Calculated properties

Hf6Zn7 in R-3m, rhombohedral
functional: DFT (r2SCAN)
magnetic moment: 0.00 μB/atom

Na2NpSbTe4 in P2/m, monoclinic
functional: r²SCAN+rVV10
magnetic moment: 0.00 μB/atom